First-principles data

Q: What does MS-B86bl give for MgCoIrSn in F-43m?
A: The unit cell volume (Z = 4) is 244.8 Å³.

Task: estimate the r2SCAN+U result for Ba7Ru8O32 in P1.
Answer: unit cell volume (47 atoms) 826.3 Å³